Computed values

monoclinic Ag$_5$Rh$_2$La$_4$ (No. 10) was studied in r2SCAN, where its energy above hull equals 48 meV/atom, its cohesive energy equals 4.15 eV/atom, its states at Fermi level equals 0.47 per eV per atom, its unenhanced Sommerfeld coefficient equals 12.3 mJ/(mol K²) and its density equals 8.01 g/cm³.
Within r2SCAN, tetragonal SnAlAu (No. 129) is found to have an energy above hull of 56 meV/atom, a cohesive energy of 3.66 eV/atom, a states at Fermi level of 0.33 per eV per atom, an unenhanced Sommerfeld coefficient of 2.34 mJ/(mol K²), a density of 8.84 g/cm³ and a formation energy with spin-orbit coupling of -0.258 eV/atom.
Within r2SCAN+rVV10, orthorhombic Bi$_2$In$_2$Sr (No. 63) is found to have an energy above hull of 89 meV/atom, a cohesive energy of 2.85 eV/atom, a states at Fermi level of 0.44 per eV per atom, an unenhanced Sommerfeld coefficient of 5.20 mJ/(mol K²), a density of 7.90 g/cm³ and a formation energy with spin-orbit coupling of -0.399 eV/atom.
Within r2SCAN, Mg3Ga (Pm-3m) is found to have an energy above hull of 45 meV/atom, a cohesive energy of 2.07 eV/atom, a states at Fermi level of 0.37 per eV per atom, an unenhanced Sommerfeld coefficient of 3.48 mJ/(mol K²) and a density of 2.95 g/cm³.
rhombohedral YLa$_3$O$_6$ (No. 148) was studied in first-order quasi-harmonic phonons in HSE06 (with r2SCAN's k-mesh correction), where its Reuss bulk modulus at 300 K by HSE06 equals 121.4 GPa, its mean linear thermal expansion from 300 to 1000 K by HSE06 equals 8.5 10⁻⁶/K, its mean linear thermal expansion at 300 K by HSE06 equals 7.6 10⁻⁶/K, its mean Grüneisen parameter at 300 K by HSE06 equals 1.39, its heat capacity at constant pressure at 300 K by HSE06 equals 215 J/(mol K) and its thermal pressure coefficient at 300 K by HSE06 equals 2.82 MPa/K.
Within r2SCAN, trigonal Ga$_2$TaTi$_3$C$_2$ (No. 156) is found to have an energy above hull of 8 meV/atom, a cohesive energy of 6.17 eV/atom, a states at Fermi level of 0.37 per eV per atom, an unenhanced Sommerfeld coefficient of 6.96 mJ/(mol K²), a density of 7.39 g/cm³ and a formation energy with spin-orbit coupling of -0.809 eV/atom.
Within r2SCAN, Fe2RhPt2 (C2/m) is found to have an energy above hull of 46 meV/atom, a cohesive energy of 5.47 eV/atom, a states at Fermi level of 0.58 per eV per atom, an unenhanced Sommerfeld coefficient of 6.90 mJ/(mol K²), a density of 14.31 g/cm³ and a formation energy with spin-orbit coupling of -0.237 eV/atom.
Within r2SCAN, trigonal Al$_2$MgGe$_2$ (No. 164) is found to have an energy above hull of 0.0 meV/atom, a cohesive energy of 3.46 eV/atom, a states at Fermi level of 0.09 per eV per atom, an unenhanced Sommerfeld coefficient of 1.05 mJ/(mol K²) and a density of 3.78 g/cm³.
Within r2SCAN, tetragonal SnZnMg$_5$ (No. 123) is found to have an energy above hull of 56 meV/atom, a cohesive energy of 1.99 eV/atom, a states at Fermi level of 0.33 per eV per atom, an unenhanced Sommerfeld coefficient of 5.46 mJ/(mol K²), a density of 3.34 g/cm³ and a formation energy with spin-orbit coupling of -0.091 eV/atom.
amorphous Ge19Te73Se8 was studied in r2SCAN+rVV10 (remark: a learned potential made the glass), where its vibrational entropy at 300 K equals 5.83 k_B per atom and its zero-point energy equals 19.7 meV/atom.
tetragonal Al$_2$Ag$_6$Y (No. 123) was studied in r2SCAN, where its energy above hull equals 58 meV/atom, its cohesive energy equals 3.34 eV/atom, its states at Fermi level equals 0.43 per eV per atom, its unenhanced Sommerfeld coefficient equals 9.09 mJ/(mol K²) and its density equals 7.77 g/cm³.
orthorhombic Cu$_3$Pd$_5$ (No. 65) was studied in r2SCAN, where its energy above hull equals 15 meV/atom, its cohesive energy equals 4.10 eV/atom, its states at Fermi level equals 0.88 per eV per atom, its unenhanced Sommerfeld coefficient equals 16.56 mJ/(mol K²) and its density equals 10.93 g/cm³.
tetragonal ZnPd$_3$ (No. 139) was studied in r2SCAN, where its energy above hull equals 25 meV/atom, its cohesive energy equals 3.78 eV/atom, its states at Fermi level equals 0.93 per eV per atom, its unenhanced Sommerfeld coefficient equals 8.72 mJ/(mol K²) and its density equals 11.01 g/cm³.
rhombohedral Sn$_2$Ni$_3$Ti$_2$ (No. 160) was studied in r2SCAN, where its energy above hull equals 68 meV/atom, its cohesive energy equals 4.72 eV/atom, its states at Fermi level equals 0.49 per eV per atom, its unenhanced Sommerfeld coefficient equals 8.05 mJ/(mol K²), its density equals 7.86 g/cm³ and its formation energy with spin-orbit coupling equals -0.457 eV/atom.
rhombohedral Ga$_2$Ni$_3$Te$_2$ (No. 166) was studied in r2SCAN, where its energy above hull equals 300 meV/atom, its cohesive energy equals 3.50 eV/atom, its states at Fermi level equals 0.47 per eV per atom, its unenhanced Sommerfeld coefficient equals 7.84 mJ/(mol K²), its density equals 6.68 g/cm³ and its formation energy with spin-orbit coupling equals -0.046 eV/atom.
Within r2SCAN, harmonic, at constant volume, Sc5S6 (C2/m) is found to have a harmonic heat capacity at 298 K by r2SCAN of 245 J/(mol K).